amorphous As49Se51 | r²SCAN+rVV10 (remark: a learned potential made the glass; its conductivities tend to be high) | Cahill–Pohl κ_min at room temperature 0.28 W m⁻¹ K⁻¹ | Cahill-Pohl minimum thermal conductivity at high temperature 0.28 W m⁻¹ K⁻¹ | speed of sound (longitudinal) 2.30 km s⁻¹ | transverse sound velocity 1.20 km s⁻¹